{"compound": "Zr2TiN", "space_group": "P63/mmc", "system": "(0001) surface", "method": "the study of adsorption in HSE06 (starting from r2SCAN's structures)", "HSE06 adsorption energy of CO [eV]": -3.733}